Calculated properties

CaLaPt8B2 in P6/mmm; r2SCAN; upper d-band edge (occupied states): -0.79 eV